Simulation summary

Task: estimate the HSE result for VZn3Cu2 [P4/mmm, no. 123].
Answer: unit cell volume (6 atoms) 78.92 Å³

Q: What does rVV10 give for SnGeSe2 [Cm, no. 8]?
A: The conventional cell volume is 502.8 Å³ and the number of formula units Z is 4.

Task: estimate the GGA-PBE result for Sc3InN4 [P-43m, no. 215].
Answer: unit cell volume 119.8 Å³, number of formula units Z 1 and volume per atom 14.98 Å³

Q: What does SevenNet-l3i5 (machine-learned potential) give for Ge5Si3 [P3m1, no. 156]?
A: The cell volume is 179.8 Å³ and the number of formula units Z is 1.